Calculated properties

Crystal, Symmetry, System, Theory, r2SCAN molecular adsorption energy of H2O [eV]
HfGe2, Cmcm, (021) surface, r2SCAN, -0.65